Calculated properties

[r2SCAN+rVV10] Be17Zr2 [R-3m], Na substituting for Zr, 1 in 4: substitution energy = 4.1 eV
[DFT (r2SCAN)] zinc-blende ZnSe: Frohlich constant for electrons = 0.377, polaron binding energy for electrons = 12 meV, m*_pol (electron) = 0.13 m_0, α_h = 0.850, hole polaron binding energy = 26 meV, m_pol (holes) = 0.81 m_0
[DFT (r2SCAN)] In2MoS2 [R-3m]: root mean square Fermi velocity = 8.21 10⁵ m/s, plasma frequency ω_p along a = 6.11 eV, plasma frequency for light polarized along b = 6.11 eV, plasma frequency ω_p along c = 1.29 eV, r2SCAN mean in-plane plasma frequency ω_p,∥ = 6.11 eV
[r2SCAN+U shifted to the HSE06 gap] Li2Mn3SbO8 [C2/m, #12]: theoretical absorption onset relative to the band gap = 0.52 eV, energy at which direct absorption first reaches 10 per micrometre = 2.96 eV, optical absorption coefficient for vertical transitions at a wavelength of 589 nm = 0.00 per μm, limiting efficiency of a 0.5-micrometre-thick solar cell based on the direct absorption spectrum = 8.5 %
[r2SCAN+U] MnAuF3 [I4/mmm, #139] (remark: the magnetic order is undecided): maximum magnetic moment on an individual atom = 3.68 μ_B, magnetization = 0.61 T, abs(P(E_F)) = 63 %, energetic preference for ferromagnetism over the lowest-lying alternative ordering = 0.0 meV per magnetic atom
[DFT (r2SCAN)] Zr3Ni2Zn9 [Immm, #71]: bulk resistivity times mean free path along the axis where the product is largest = 34.1 ×10⁻¹⁶ Ω m²
[DFT (r2SCAN)] RuBeSi [Fdd2, #43]: bulk modulus K = 231 GPa
[DFT (r2SCAN)] TaVP4 [Cm, #8]: real part of the dielectric function at 633 nm = 18, imaginary part of the dielectric function at 633 nm = 18
[DFT (r2SCAN)] CrCo2Os [Cmcm, #63]: formation energy per atom = 0.1 eV atom⁻¹
[r2SCAN+U] Na2Ni2PtO6 [C2/m, #12]: theoretical band-gap energy = 0.6 eV
[SevenNet-l3i5 (machine-learned potential)] AuCu4MgZn3 [Fmm2]: G_H = 20.29 GPa, Young's modulus (Voigt–Reuss–Hill average) = 57.16 GPa, maximum phonon frequency at Γ (simulation cell) = 281.7 cm-1, enthalpy of mixing ΔH_mix from the I4/mmm end members AuCu4Zn4 and AuCu4Mg4 = -19.99 meV/atom, Poisson's ratio ν_H in the Hill approximation = 0.409, polycrystalline P-wave velocity = 3.859 km s⁻¹
[DFT (PBEsol)] Al5N2AsSb2 [R3m, #160]: average volume per atom = 18 Å^3/atom